{"formula": "NbCoNiAl", "sg": "F-43m", "case": "3 GPa", "xc": "DFT-PBEsol", "lowest optical phonon at the zone centre (negative if imaginary) [cm⁻¹]": 111.7}